[r2SCAN+rVV10 with dielectric-dependent hybrid r2SCAN band edges] CuAlS2(101)/ZnGeP2(101) interface, fit 2 (remark: this method missed its lab check): E_v(CuAlS2) - E_v(ZnGeP2) = -0.83 eV
[r2SCAN+rVV10 with HSE06 band edges] BaF2(111)/MoSe2(0001) interface: E_v(BaF2) - E_v(MoSe2) = -3.57 eV, E_c(BaF2) - E_c(MoSe2) = 3.86 eV
[HSE06] Fm-3m PbTe(100) on Fd-3m Ge(100) (remark: this method missed its lab check): E_v(PbTe) - E_v(Ge) = -0.83 eV, E_c(PbTe) - E_c(Ge) = -1.17 eV; vs measured: the interface of Ge with PbTe: valence band offset = 0.35 eV (Ge's edge is the higher, (100) face, amorphous Ge on PbTe(100), staggered gaps, photoemission)
[r2SCAN+rVV10 with dielectric-dependent hybrid r2SCAN band edges] Si3Ge(112) [diamond structure (110)]/GaP(110) interface (remark: not checked against measurements): E_v(Si3Ge) - E_v(GaP) = 0.75 eV, E_c(Si3Ge) - E_c(GaP) = -0.76 eV
[r2SCAN+rVV10 with HSE06 band edges] Pnma MoO3(100) on Pm-3m PbTiO3(110): E_v(MoO3) - E_v(PbTiO3) = -2.84 eV, E_c(MoO3) - E_c(PbTiO3) = -2.35 eV
[r2SCAN+rVV10 with HSE06 band edges] MgAl2O4(111)/MoSe2(0001) interface: E_v(MgAl2O4) - E_v(MoSe2) = -0.49 eV, E_c(MgAl2O4) - E_c(MoSe2) = 5.38 eV
[r2SCAN+rVV10 with HSE06 band edges] Pm-3m KNiF3(110) on P42/mnm SnO2(100): E_v(KNiF3) - E_v(SnO2) = -0.437 eV, E_c(KNiF3) - E_c(SnO2) = 2.95 eV
[r2SCAN+rVV10 with HSE06 band edges] cubic ZnS(100)/LaN(100) interface: E_v(ZnS) - E_v(LaN) = -0.89 eV, E_c(ZnS) - E_c(LaN) = 1.87 eV
[r2SCAN+rVV10 with HSE06 band edges] BiO2(100)/MoSe2(0001) interface: E_v(BiO2) - E_v(MoSe2) = -0.89 eV, E_c(BiO2) - E_c(MoSe2) = 0.02 eV
[r2SCAN+rVV10 with HSE06 band edges] SrF2(111)/trigonal Pr2O3(0001) interface (remark: 4f levels left out): E_v(SrF2) - E_v(Pr2O3) = -3.12 eV, E_c(SrF2) - E_c(Pr2O3) = 0.751 eV
[r2SCAN+rVV10 with dielectric-dependent hybrid r2SCAN band edges] ZnSe(110)/Ga2AsP(100) [zincblende (110)] interface (remark: not checked against measurements): E_v(ZnSe) - E_v(Ga2AsP) = -0.98 eV, E_c(ZnSe) - E_c(Ga2AsP) = -0.08 eV
[r2SCAN+rVV10 with HSE06 band edges] cubic GeTe(111)/YOF(0001) interface: E_v(GeTe) - E_v(YOF) = 3.18 eV, E_c(GeTe) - E_c(YOF) = -3.20 eV